PbMgAt4 (space group C2/m) by r2SCAN+rVV10 -> energy above hull 18 meV/atom, density 7.17 g/cm³, formation energy with spin-orbit coupling -0.599 eV/atom
CuPt5P (space group P4/mmm), -2.4% strain applied along the [100] axis by BEEF-vdW -> density of states within about 0.2 eV of the Fermi level 0.784 states/eV per atom, energy relative to the unstrained cell 3.130 meV/atom, uniaxial stress, positive in tension -2.640 GPa
Bi5Ba8Sb (space group I-4) by r2SCAN+rVV10 -> electrons per atom (filled shells, Ba 5p) 6.0, band centre from the Fermi level (filled shells, Ba 5p) -13.33 eV, electrons per atom (filled shells, Bi 6s) 1.8, band centre from the Fermi level (filled shells, Bi 6s) -9.38 eV, electrons per atom (filled shells, Bi 6p) 4.8, band centre from the Fermi level (filled shells, Bi 6p) -0.80 eV
NaBS2O8 (space group P2/c), at 300 K by r²SCAN -> median speed (heat carriers along the worst direction) 1.8 km/s, median lifetime (heat carriers along the worst direction) 3.4 ps
Fe2P (space group P-62m) by r²SCAN -> mean Bader basin volume (Fe) 9.7 Å³, mean Bader basin volume (P) 13.5 Å³
CuFe2Ti3P6O24 (space group P1) by r2SCAN+U -> electrons per atom (filled shells, Cu 3d) 9.1, band centre from the valence band top (filled shells, Cu 3d) -2.24 eV, electrons per atom (filled shells, Fe 3d) 6.1, band centre from the valence band top (filled shells, Fe 3d) -3.83 eV, electrons per atom (filled shells, Ti 3d) 1.9, band centre from the valence band top (filled shells, Ti 3d) -5.68 eV
AmGeF7 (space group P21) by r²SCAN -> energy of formation -3.3 eV per atom
Co4VHf3 (space group P4/mmm), +2% (001) biaxial strain by HISS -> calculated band gap 0.0 eV
MnLa6Ge2S14 (space group P3) by r²SCAN -> vibrational free energy (50 K) 35 meV/atom, vibrational free energy (100 K) 32 meV/atom, vibrational free energy (200 K) 14 meV/atom, vibrational free energy (298 K) -14 meV/atom, vibrational free energy (600 K) -141 meV/atom, vibrational free energy (1000 K) -370 meV/atom
FePrGe2 (space group P-1), (-111) surface by r²SCAN -> work function 4.0 eV
Y2CaS4 (space group Pnma), S monovacancy (VS), Wyck. 4c, x/a = 0.03, y/b = 0.25, z/c = 0.88 by HSE06 (remark: further charges may be stable) -> transition level above valence band (+2/+1) 1.93 eV, transition level below conduction band (+2/+1) 0.54 eV
Ta2ScMgN4 (space group P-3m1), (0001) surface by r²SCAN -> work function 3.4 eV
K3Bi2ScTe6 (space group C2/m) by HSE06 -> calculated least direct gap 2.31 eV, calculated band gap with spin-orbit coupling 1.37 eV, calculated least direct gap with spin-orbit coupling 1.59 eV
La2Pd3CuGe4 (space group P-4m2) by r²SCAN -> absorption of a small sphere in water (400 to 700 nm) 23 μm²/μm³, absorption of a small sphere in water (700 to 1350 nm) 7.0 μm²/μm³
ZrAl3-type InPd3 by r2SCAN + SOC (remark: The undoped crystal's own electrons and holes change the coefficient by 10 μV/K or more up to 10²¹ per cm³ at 300 K, up to 10²¹ at 600 K and up to 10²¹ at 900 K, and the second set's often at heavier doping and lower temperature too. Those values, of which some even have their sign reversed, hang on the overlap, and on giving electrons and holes the same relaxation time) -> undoped conductivity over relaxation time (300 K) 200 ×10¹⁸ per Ω m s, undoped conductivity over relaxation time (600 K) 200 ×10¹⁸ per Ω m s, undoped conductivity over relaxation time (900 K) 200 ×10¹⁸ per Ω m s
CsCl-type RuV, substitutional Rh impurity at the vanadium site (Rh(V)), 1 in every 16 substituted by r2SCAN+SOC -> substitution energy -0.2 eV